DFT results

Q: What does hybrid DFT (HSE06) give for Al3NPAs (space group P3m1)?
A: The unit cell volume is 105.1 Å³ and the number of formula units Z is 1.

Q: What does r2SCAN+rVV10 give for Sr2MnAs2 (space group Ibam)?
A: The cell volume V (20 atoms) is 538.4 Å³ and the volume per atom is 26.92 Å³.

Q: What does DFT (PBEsol) give for manganese(II) titanate-I?
A: The cell volume V (hexagonal axes) is 313.8 Å³ and the number of formula units Z is 6.

Q: What does DFT (PBEsol) give for MgLu3O (space group Pm-3m)?
A: The unit-cell volume is 100.3 Å³, the number of formula units Z is 1 and the volume per atom is 20.06 Å³.

Q: What does LDA+U give for cubic rubidium trifluorozincate?
A: The cell volume V is 62.94 Å³ and the number of atoms in the cell is 5.

Q: What does DFT (PBE) give for CdHgSe2 (space group P-4m2)?
A: The volume of the unit cell is 122.5 Å³ and the number of formula units Z is 1.

Task: estimate the hybrid DFT (HSE06) result for manganese distannide (MnSn2) (space group I4/mmm) (remark: not the ground state; doubtful: it relaxed to a cell whose proportions differ from the given one's by over 8%).
Answer: unit cell volume 141.8 Å³, number of atoms in the cell 6 and volume per atom 23.64 Å³

Task: estimate the PET-MAD-S 1.6 (machine-learned potential) result for TaSiC2 (space group P63mc).
Answer: cell volume V 97.89 Å³ and number of formula units Z 2

Task: estimate the PET-MAD-S 1.6 (machine-learned potential) result for Al4PAs3 (space group Amm2).
Answer: unit-cell volume 357.1 Å³ and number of formula units Z 2

Task: estimate the DFT (r2SCAN) result for Hf2Rh3IrZn2 (space group Pn-3m).
Answer: unit-cell volume 242.2 Å³ and number of formula units Z 2

Task: estimate the DFT (PBEsol) result for In3BNSb3 (space group R3m).
Answer: unit cell volume (hexagonal axes) 590.8 Å³, number of formula units Z 3 and volume per atom 24.62 Å³

Task: estimate the DFT (PBEsol) result for PbZnSnSe4 (space group I-4).
Answer: cell volume V 425.0 Å³ and number of formula units Z 2

Q: What does PET-MAD-S 1.6 (machine-learned potential) give for TiNbAlC (space group P-6m2)?
A: The volume of the unit cell is 112.9 Å³ and the number of formula units Z is 2.

Task: estimate the DFT (PBE) result for NbSe4 (space group P4/mcc).
Answer: conventional cell volume (10 atoms) 232.3 Å³

Q: What does WC give for KZnSb (space group P-6m2)?
A: The volume of the unit cell is 92.89 Å³, the number of formula units Z is 1 and the volume per atom is 30.96 Å³.

Q: What does r2SCAN+rVV10 give for ZrPt6Cu (space group P4/mmm)?
A: The cell volume V (Z = 1) is 122.1 Å³.

Q: What does DFT (r2SCAN) give for Y3CdN (space group Pm-3m)?
A: The unit cell volume (Z = 1) is 112.2 Å³ and the volume per atom is 22.45 Å³.

Q: What does DFT (r2SCAN) give for titanium (Ti) (space group Ibam)?
A: The volume of the unit cell (12 atoms) is 207.5 Å³.

Task: estimate the revPBE+D3 result for iridarsenite (iridium diarsenide).
Answer: cell volume 206.4 Å³ and number of formula units Z 4

Q: What does DFT (r2SCAN) give for Be4SiAs2Se3 (space group I-4m2)?
A: The conventional cell volume is 358.2 Å³ and the number of formula units Z is 2.

Task: estimate the PET-MAD-S 1.6 (machine-learned potential) result for Y2TaNbPb2 (space group P-4m2).
Answer: unit cell volume 147.5 Å³ and number of formula units Z 1

Q: What does DFT (r2SCAN) give for Tl2MgMnO6 (space group R3)?
A: The cell volume (hexagonal axes) is 338.4 Å³ and the number of atoms in the cell is 30.

Task: estimate the DFT (r2SCAN) result for Cu2HgS (space group I-42d).
Answer: unit-cell volume 341.6 Å³ and number of atoms in the cell 16

Q: What does PET-MAD-S 1.6 (machine-learned potential) give for Cs3NaMoWO8 (space group P3m1)?
A: The unit-cell volume is 287.6 Å³ and the number of formula units Z is 1.